Calculated properties

DFT-r2SCAN gives HgP (C2/m) a magnetic moment per formula unit of 0.00 μB.